Calculated properties

| Crystal | Symmetry | System | expt. | Method | Remark | Result |
|---|---|---|---|---|---|---|
| Ba3Ca3As4P2 | P-62m, No. 189 | - | - | HSE06 | - | calculated bandgap energy 0.92 eV |
| BiMg2ScO6 | R3, No. 146 | at 600 kelvin | - | r²SCAN | - | cubic anharmonic force as a percentage of the harmonic force at classical thermal displacements 21; four-phonon share of heat-carrying phonon scattering in per cent 5; coherences' conductivity κ_C as a percentage of total lattice thermal conductivity 12 |
| δ′-NbN | P6_3/mmc, No. 194 | -0.8% axial strain in the [0001] direction | unstrained NbN (phase not stated): resistivity 60 μΩ cm (300 K, prepared by powder nitridation), resistivity 60 μΩ cm (293 K), electron–phonon coupling constant 0.95 (femtosecond pump-probe reflectivity) | PBEsol | - | softest optical mode frequency at q = 0 (negative if unstable) 177.5 cm-1; phonon-limited basal-plane resistivity at 300 K 15.02 μΩ-cm; phonon resistivity ρ_ph parallel to c at T = 300 K 12.07 μΩ-cm; electron-phonon coupling parameter 0.190; electronic MFP λ_e (T = 300 K) 15.50 nm |
| Sc6BiSb2S3 | C2/m, No. 12 | - | - | PBEsol | - | incompressibility 86 GPa |
| SrTmAgSe3 | P21/m | - | - | r2SCAN+rVV10 | - | ΔH_f -1.76 eV/atom |
| YIr6Si4 | P-6m2, No. 187 | - | - | r²SCAN | - | electric field gradient V_zz at Y -5.61 ×10²¹ V/m²; asymmetry parameter of the electric field gradient at Y 0.00 |
| ErIrGa | Pnma, No. 62 | - | - | r²SCAN | - | bare conduction-electron plasma energy E_p 3.79 eV; smallest principal Drude plasma energy ħω_p 2.32 eV; position of the lowest plasmon resonance 15.37 eV; plasmonic figure of merit −ε′/ε″ at 633 nm 0.01; percentage of solar radiation absorbed by an opaque slab 41 %; luminous transmittance of a 10 nm thick film 26 % |
| C10H12Br4N2Pb | C2/m, No. 12 | - | - | r2SCAN+rVV10 | - | electron effective mass at 4° from c* 4.0 m0; m_e* along b 8.9 m0; effective mass of electrons at an angle of 4° to the crystallographic a axis 14 m0 |
| CdScPdNi | F-43m, No. 216 | - | - | LDA | - | ΔH_f -0.52 eV/atom |
| GaAl2BP4 | Pmm2, No. 25 | pressurized to 3 GPa | - | PBEsol+D3(BJ) | - | cell volume per atom 17.1 Å3/atom |
| PtAuNi2Si2 | P3m1 | - | - | r²SCAN | - | density 11.21 g/cc; mean nearest-neighbour (NN) spacing 2.320 Å; a-axis lattice constant 3.858 Å; c 6.502 Å; mean bond length between the Au site and its 10 nearest neighbours 2.744 Å |
| Fe3Sn2 | R-3m, No. 166 | pressurized to 4.5 GPa | - | PBEsol+DMFT | - | largest local d moment surviving at long times in the paramagnet 1.371 μB; highest instantaneous on-site magnetic moment of the d electrons 2.111 μB; quasiparticle mass renormalisation 3.326 |
| Bi6WO12 | R-3 | electrons | - | r2SCAN+SOC | - | 900 K Seebeck coefficient when doped to 1e+18 carriers per cubic centimeter -688 uV/K; 900 K Seebeck coefficient when doped to 1e+19 carriers per cubic centimeter -490 uV/K; 900 K Seebeck coefficient when doped to 1e+20 carriers per cubic centimeter -298 uV/K; 900 K Seebeck coefficient when doped to 1e+21 carriers per cubic centimeter -133 uV/K |
| xenotime YPO4 | I4_1/amd, No. 141 | zirconium substituting for yttrium (Zr_{Y}), growth conditions most conducive to defect formation | - | r2SCAN with HSE06 band edges | - | formation energy (E_F = E_g/2) 0.33 eV |
| Sr3Y2O6 | I4/mmm, No. 139 | conduction electrons | - | HSE06+SOC | - | peak thermoelectric power factor per relaxation time at 900 K for a thermopower magnitude of 100 μV/K or more 13 ×10¹⁰ W/(m K² s) |
| epsilon-FeSi | P213 | Sc substituting for Fe, 1 in 32 | - | PBEsol | - | calculated E_LUMO − E_HOMO 0.000 eV |
| LaScCu2O4 | P-3m1 | - | - | AM05 | doubtful | hole effective mass m_h* harmonically averaged over directions 1.504 m0 |
| K3MoO3F3 | R3 | - | - | PBEsol | - | incompressibility 34 GPa |
| AlSe | P-6m2, No. 187 | - | - | r2SCAN+rVV10 | - | incompressibility 31 GPa |
| AgScS2 | P-3m1, No. 164 | hydrogen in an interstitial position (H_{i}), growth conditions most conducive to defect formation | - | r2SCAN with HSE06 band edges | - | formation energy (E_F = E_g/2) 1.63 eV |
| Ga2AlP3 | Cm, No. 8 | - | - | HSE06@PBE | - | calculated minimum direct band gap 2.296 eV |
| Ca3Mg7Cu2 | R-3m, No. 166 | - | - | r²SCAN | - | Ca-3d N(E_F) per eV per Ca atom 0.79; Cu-3d N(E_F) per eV per Cu atom 0.061 |
| C2H4ClF6OSb | P2_1/c, No. 14 | - | - | r2SCAN+rVV10 | - | C 2p electron count per atom (filled states) 2.6; band center ε_2p − E_VBM of occupied C states -3.84 eV; O 2p electron count per atom (filled states) 4.4; band center ε_2p − E_VBM of occupied O states -4.48 eV; Cl 3p electron count per atom (filled states) 4.8; band center ε_3p − E_VBM of occupied Cl states -1.59 eV |
| amorphous O0.5714Al0.2857Mg0.1429 | - | chlorine substituting for oxygen (Cl_{O}), mean of the individual site values, E_F at the valence band top, Δμ = 0 relative to the Cl2 and O2 molecules | - | r²SCAN | the same calculation in HSE06 failed its lab check; a learned potential made the glass | ΔH_f of the defect, charge state +1 1.35 eV; ΔH_f of the defect, charge state 0 5.42 eV; ΔH_f of the defect, charge state -1 8.95 eV |
| Cd4HgTe5 (010) | Cm, No. 8 | t_film = 6.9 Å | - | r²SCAN | - | CBM depth below vacuum 3.73 eV |
| Ti3Mo2Ir | Cmmm | - | - | r²SCAN | - | N(E_F) 0.84 per eV per atom |
| Hf2PdP2 | P63/mmc | - | - | r²SCAN | - | bare conduction-electron plasma energy E_p 2.79 eV; smallest principal Drude plasma energy ħω_p 2.68 eV; position of the lowest plasmon resonance 19.29 eV; percentage of solar radiation absorbed by an opaque slab 46 %; luminous transmittance of a 10 nm thick film 24 %; hyperbolic window width 0.00 eV |
| FrRa2Ni2F9 | R3m, No. 160 | - | - | r2SCAN+U | - | calculated bandgap energy 5.09 eV |
| CsCeZn2Br8 | R-3, No. 148 | - | - | r2SCAN+U | - | density of states effective mass for electrons 24 m0; effective density of states for electrons at T = 300 K 3e+21 cm^-3; splitting between the lowest CB and the next like-spin CB 0.00 eV; energy separation to the opposite-spin conduction band minimum 0.85 eV; hole density-of-states effective mass 20 m0; effective density of states in the valence band at 300 K 2.3e+21 cm^-3 |
| Tl2SnS3 | C2/m, No. 12 | - | - | r2SCAN+rVV10 | - | ΔH_f -0.50 eV/atom |
| CaNi2Ga2 | I4/mmm | - | - | r²SCAN | - | ε″ (interband, 0.5 eV) 72; ε″ (interband, 0.75 eV) 38; ε″ (interband, 1 eV) 25; ε″ (interband, 1.25 eV) 22; ε″ (interband, 1.5 eV) 18; ε″ (interband, 2 eV) 12 |
| SrAl2SiO3N2 | P2_12_12_1, No. 19 | at 300 kelvin | - | r²SCAN | - | phonon thermal conductivity 2.8 W/(m·K); isotopically pure lattice thermal conductivity 2.8 W/(m·K); lattice thermal conductivity κ_L for 100 nm grains 2.4 W/(m·K); lattice contribution to the thermal diffusivity 1.3 mm²/s; heat capacity at constant volume (C_v) 2.16 MJ/(m³ K); heat-capacity-weighted anharmonic phonon linewidth as a percentage of frequency 1.8 |